Mo2Co3Si Laves phase, double counting: fixed, bands: r2scan, kelvin: 600 by r2SCAN+DMFT at 600 K with a fixed double counting => magnetic-ion PDOS normalized to the total DOS at the poorer DMFT gap edge (0 when the gap is absent or determined by a wide band) 0.00 %
tetragonal VMnRu2 (P4/mmm) by HSE06 hybrid DFT => softest optical mode frequency at q = 0 (negative if unstable) 132.4 1/cm
29.9Ga2O3–57.1SnO2–13ZnO glass (mol%) by r2SCAN meta-GGA (remark: a learned potential made the glass) => static relative permittivity εr 13.1
In0.25Al0.75N (P63mc), random alloy by r2SCAN meta-GGA => formation energy -1.20 eV/atom
Pnma IrGe(001) on Fm-3m Au(100) by r2SCAN+rVV10 => work of separation 2.39 J m⁻², shortest interatomic distance across the interface 2.49 Å, Φ(IrGe) − Φ(Au) -0.443 eV
cristobalite-type BPO4, F substitutional on O (F(O)) by r2SCAN with HSE06 band edges => 0–0 transition energy for hole capture starting from charge state -1 5.25 eV, reorganisation energy λ for hole capture by a centre of charge -1 1.56 eV, mean energy of the phonons coupled to hole capture by a centre of charge -1 93 meV, lower bound on the Huang–Rhys factor S for hole capture in charge state -1 16.7, classical barrier for nonradiative hole capture in charge state -1 2.19 eV, free-to-bound emission peak (radiative hole capture, initial q = -1) 3.70 eV
YRh4B4 (P42/n) by r2SCAN meta-GGA => maximum ρλ over the transport axes 44.6 ×10⁻¹⁶ Ω m²
tetragonal TaCo4 (I4/m) by GGA-PBEsol (remark: doubtful: it relaxed to a cell whose proportions differ from the given one's by over 8%) => formation energy -0.09 eV/atom
tetragonal Zr5NbRu4 (P4/mmm) by r2SCAN meta-GGA => g(EF) 0.45 per eV per atom
zinc-blende MgSe (F-43m), +1.5% biaxial strain in the (001) plane by GGA-PBEsol => volume 26.3 A^3/atom
hexagonal BI3 (P63/m) by r2SCAN+rVV10 => effective mass of holes in the a–b plane 1.4 m_0, effective hole mass along the crystallographic c axis 31 m_0
orthorhombic TiRhAs (Pnma), (112) surface by r2SCAN meta-GGA => surface energy γ 1.61 J m⁻²
BaMgCrF7 (P21/c) by r2SCAN+U => closest Cr–F contact distance 1.87 Å, closest Mg–F contact distance 1.89 Å, closest Ba–F contact distance 2.59 Å
orthorhombic LaNi5Ge2 (Immm) by r2SCAN meta-GGA (remark: metallic, and in good metals electrons carry most of the heat) => ratio of bulk modulus to shear modulus 2.79, speed of longitudinal sound waves 5.05 km/s, transverse sound velocity 2.49 km/s, average sound speed v_avg 2.79 km/s, characteristic Debye temperature Θ 341 K, minimum lattice thermal conductivity 0.94 W m⁻¹ K⁻¹
AuAsS (Pca21) by r2SCAN+rVV10 => energy difference ΔE (non-polar reference minus polar structure) 135 meV per atom
La2MgFeO6 (C2/m) by r2SCAN meta-GGA => formation energy -2.96 eV/atom